1. Ni4Y2As3P (space group P-4m2): r²SCAN theoretical band gap 0.00 eV
2. Ag2CdGeTeSe3 (space group Cm): HSE theoretical band gap 0.70 eV
3. niobium tungsten titanium carbide Nb2WTiC4 (space group Cm): HSE theoretical band gap 0.00 eV
4. Ca-Cu-Bi compound CaCuBi (space group P6_3/mmc): r²SCAN theoretical band gap 0.00 eV
5. Sc5Ni (space group C2/m): SCAN theoretical band gap 0.00 eV
6. barium protactinium niobium oxide BaPaNbO6 (space group P-31c): HSE theoretical band gap 4.94 eV
7. YScInN3 (space group P3m1), -1% biaxial strain in the (0001) plane: r²SCAN theoretical band gap 1.47 eV
8. CsRaSiO4H (space group P2_1): HSE theoretical band gap 5.27 eV
9. indium chromium bromide In4CrBr7 (space group C2/m): HSE theoretical band gap 0.00 eV
10. Ti-Mo compound Ti4Mo3 (space group Cm), +2% (010) biaxial strain, out-of-plane dimension fixed: HSE12 theoretical band gap 0.00 eV
11. BaBiSe2F (space group P4/nmm): HSE theoretical band gap 1.05 eV
12. tin germanide SnGe (space group P6_3mc), -0.5% [0001] uniaxial strain: LDA theoretical band gap 0.00 eV
13. C12H12Cl3FN4O3S (space group P1): HSE theoretical band gap 4.35 eV
14. CuAu-ordered silver indium selenide: HSE theoretical band gap 0.73 eV [measured: AgInSe2 (I-42d): band gap = 1.18 eV]
15. CaUSi2O7 (space group C2): HSE theoretical band gap 3.40 eV
16. magnesium cadmium oxide MgCd2O3 (space group Cc), (010) facet, film 5.2 angstroms in thickness: HISS theoretical band gap 3.46 eV
17. Cu2Se (space group P43212): HSE theoretical band gap 1.27 eV [measured: Cu2Se (α, Fm-3m): band gap = 1.25 eV]
18. Ag3SeF2 (space group Immm): HSE theoretical band gap 0.00 eV
19. rubidium mercury scandium fluoride RbHgScF6 (space group P312), +2.4% [11-20] uniaxial strain: vdW-DF-C09 theoretical band gap 3.62 eV
20. aluminum titanium oxide Al4TiO8 (space group C2/m): r²SCAN theoretical band gap 2.91 eV
21. C11H14O4 (space group P2_1): HSE theoretical band gap 5.36 eV
22. cesium thallium chloride CsTl3Cl4 (space group Cmmm): HSE theoretical band gap 3.65 eV
23. GeTaS2 (space group P6_3/mmc): HSE theoretical band gap 0.00 eV
24. calcium nickel carbide Ca3NiC4 (space group C2/m): HSE theoretical band gap 0.00 eV